{"formula": "PdGeBi", "sg": "C2/m", "xc": "r2SCAN+rVV10", "E_form [eV/atom]": -0.2}
{"formula": "Y2Co6Al3B", "sg": "P-6m2", "xc": "hybrid DFT (HSE06)", "remark": "doubtful", "V/N [Å³ per atom]": 15}
{"formula": "PdAu2Bi", "sg": "F-43m", "xc": "DFT (r2SCAN)", "mean Bader effective charge Q_B of Pd [e]": -0.18, "mean Bader effective charge Q_B of Au [e]": -0.28, "mean Bader effective charge Q_B of Bi [e]": 0.74}
{"formula": "Ti4Mo3", "sg": "R-3", "xc": "DFT (r2SCAN)", "v_F (rms) [10⁵ m/s]": 2.25, "intraband plasma frequency for a-axis polarisation [eV]": 3.28, "unscreened plasma frequency along b [eV]": 3.28, "unscreened plasma frequency along c [eV]": 2.63}
{"formula": "CuTi4S8", "sg": "F-43m", "xc": "DFT (r2SCAN)", "interband part of Im ε(ω) at a photon energy of 3 eV": 6.1, "interband part of Im ε(ω) at a photon energy of 5 eV": 9.6}
{"formula": "Ca2Mg5As3N2", "sg": "I4/mmm", "xc": "DFT (r2SCAN)", "unscreened Drude plasma energy [eV]": 2.22, "minimum unscreened ħω_p over polarizations [eV]": 1.59, "lowest bulk plasmon energy [eV]": 14.83, "fraction of incident sunlight absorbed by an opaque specimen [%]": 73, "daylight transmission at 10 nm thickness [%]": 85, "spectral width of the hyperbolic regime [eV]": 0.00}
{"formula": "dimolybdenum nitride", "sg": "P-31m", "xc": "DFT (r2SCAN)", "density of states N(E) averaged over approximately E_F ± 0.2 eV [states/eV per atom]": 0.591}
{"formula": "RhCo3Al4", "sg": "P4/mmm", "case": "Ni substituting for Rh, 1 in 4", "xc": "DFT-PBEsol", "density of states N(E) averaged over approximately E_F ± 0.4 eV [states/eV per atom]": 0.491, "electron spin polarization in an energy window around E_F [%]": 4.20, "total spin moment m_s of the cell [μ_B]": 0.766, "highest spin moment of any atom [μ_B]": 0.173}
{"formula": "Li4UO5", "sg": "I4/m", "case": "point defect Nb_U", "xc": "r2SCAN with HSE06 band edges", "ZPL of the conduction-band-to-defect transition (initial charge state 0) [eV]": 2.88, "Franck–Condon shift for electron capture at charge 0 [eV]": 1.29, "average phonon energy for electron capture in charge state 0 [meV]": 58, "Huang–Rhys factor S (lower bound, electron capture, q = 0)": 22.4, "classical barrier for electron capture by multiphonon emission at a center of charge 0 [eV]": 0.49, "vertical emission energy for radiative electron capture by the 0 state [eV]": 1.59}
{"formula": "ordered Mg0.25Zn0.75S", "sg": "Amm2", "xc": "DFT (r2SCAN)", "remark": "without LO-TO splitting", "top zone-centre optical mode [cm^-1]": 392}
{"formula": "CaP2GeO6", "sg": "R-3", "xc": "MACE-MPA-0 (machine-learned potential)", "remark": "doubtful: it relaxed to a cell whose proportions differ from the given one's by over 8%; without LO-TO splitting", "top zone-centre optical mode [cm^-1]": 922}
{"formula": "InTaS2", "sg": "P63/mmc", "xc": "r2SCAN+rVV10", "Bader volume averaged over In sites [Å^3]": 24.7, "Bader volume averaged over Ta sites [Å^3]": 13.0, "Bader volume averaged over S sites [Å^3]": 21.3}
{"formula": "Ba2NiIrIn4", "sg": "Amm2", "xc": "DFT (r2SCAN)", "wavelength of the reflectance dip [nm]": 510, "reflectivity at the dip [%]": 42}
{"formula": "CaZn10Ga2", "sg": "Fmmm", "xc": "DFT (r2SCAN)", "reflectivity for light of wavelength 450 nm [%]": 77, "reflectivity for light of wavelength 550 nm [%]": 78, "reflectivity for light of wavelength 633 nm [%]": 77, "reflectivity for light of wavelength 650 nm [%]": 77}
{"formula": "Si3As2S3", "sg": "P1", "xc": "r2SCAN+rVV10", "E_form [eV/atom]": -0.4}
{"formula": "amorphous Hf2Si2O5N2", "case": "C on O's site", "xc": "hybrid DFT (HSE06)", "remark": "this method failed its lab check in oxides; a learned potential made the glass", "standard deviation of the (+2/+1) charge transition level above the VBM across sites [eV]": 0.38, "standard deviation of the (+1/0) charge transition level above the VBM across sites [eV]": 0.26, "standard deviation of the (0/-1) charge transition level above the VBM across sites [eV]": 0.38, "standard deviation of the (-1/-2) charge transition level above the VBM across sites [eV]": 0.24, "standard deviation of the (+2/0) charge transition level above the VBM across sites [eV]": 0.28, "standard deviation of the (+1/-1) charge transition level above the VBM across sites [eV]": 0.23}
{"formula": "ZrPdIn2", "sg": "Cmcm", "xc": "DFT (r2SCAN)", "wavelength of the reflectance dip [nm]": 390, "reflectivity at the dip [%]": 43}
{"formula": "CsNa8B21O36", "sg": "I-4", "case": "point defect Si_B, site 8g at 0.12 0.77 0.17", "xc": "hybrid DFT (HSE06)", "(+/-) CTL above the VBM [eV]": 5.57, "(+/-) CTL below the CBM [eV]": 0.98}
{"formula": "CuMnInTe3", "sg": "Cm", "xc": "r2SCAN+rVV10", "incompressibility [GPa]": 48}
{"formula": "TlBS2", "sg": "R-3m", "case": "at 600 K", "xc": "DFT (r2SCAN)", "ω at 50% κ_ph accumulation [cm^-1]": 113, "ω at 90% κ_ph accumulation [cm^-1]": 325}
{"formula": "Tb3SbO7", "sg": "Cmcm", "xc": "DFT (r2SCAN)", "electron Fröhlich parameter α_e": 2.80, "electron-polaron binding energy E_b [meV]": 142, "polaron effective mass m*_p (electron) [m₀]": 0.95, "hole–LO-phonon Fröhlich coupling α_h": 4.84, "binding energy E_pol of a hole polaron [meV]": 262, "⟨ħω_LO⟩ [meV]": 49}
{"formula": "a-Hf–Si–O (16.7 at.% Hf, 16.7 at.% Si and 66.7 at.% O)", "case": "point defect Ta_Hf, mean over sites", "xc": "DFT (r2SCAN)", "remark": "the same calculation in HSE06 failed its lab check; a learned potential made the glass", "(+/0) CTL above the VBM [eV]": 3.72, "(0/-) CTL above the VBM [eV]": 4.21, "(+/-) CTL above the VBM [eV]": 3.96}
{"formula": "Fr2RbAmCl6", "sg": "Fm-3m", "xc": "r2SCAN+rVV10", "electron DOS effective mass [m₀]": 5.7, "conduction-band effective DOS at 300 K [cm⁻³]": 3.4e+20, "CB1–CB2 separation within the CBM spin channel [eV]": 2.77, "energy distance to the bottom of the conduction band of opposite spin [eV]": 2.55, "hole effective mass [m₀]": 34, "density of states effective mass of holes [m₀]": 13}
{"formula": "La2Pt3SnGe4", "sg": "P-4m2", "xc": "DFT (r2SCAN)", "density of electronic states at ε_F [per eV per atom]": 0.29}
{"formula": "orthorhombic cobalt ditelluride", "xc": "hybrid DFT (HSE06)", "theoretical single-spin-channel band gap [eV]": 1.36}
{"formula": "strontium aluminate", "sg": "P21", "case": "point defect Mg_Al, site 2a at 0.29 0.66 0.81", "xc": "r2SCAN with HSE06 band edges", "300 K emission peak width (FWHM) for capture of a CBM electron by the 0 charge state [eV]": 0.67}
{"formula": "NH4Ga(NH3)F4", "sg": "C2/m", "xc": "r2SCAN+rVV10", "theoretical energy band gap [eV]": 6.0}
{"formula": "hafnium germanate", "sg": "I41/a", "xc": "DFT (r2SCAN)", "E_form [eV/atom]": -2.8}
{"formula": "NiRh5Pt4", "sg": "P4/mmm", "xc": "r2SCAN + spin-orbit coupling", "magnetic anisotropy constant K [MJ/m³]": 1.63, "magneto-crystalline anisotropy energy E_MCA [meV per magnetic atom]": 0.29, "spin-only saturation magnetization μ₀M_s [T]": 0.10}
{"formula": "MgIrIn4", "sg": "I4/mcm", "xc": "DFT (r2SCAN)", "modulus of rigidity [GPa]": 26.4, "Young modulus [GPa]": 71.3, "ν": 0.35, "density [g/cm3]": 8.63, "bulk modulus under hydrostatic loading [GPa]": 77.7, "elastic anisotropy index Aᵁ": 0.54}
{"formula": "Mg2Pd3Pt3", "sg": "Pmmm", "xc": "DFT (r2SCAN)", "E_form [eV/atom]": -0.5}
{"formula": "PbY2I2", "sg": "R-3m", "xc": "r2SCAN+rVV10 shifted to the HSE06 gap", "refractive index at 589 nm (E ⊥ c)": 1.64, "refractive index n in the crystallographic c direction at λ = 589 nm": 3.50}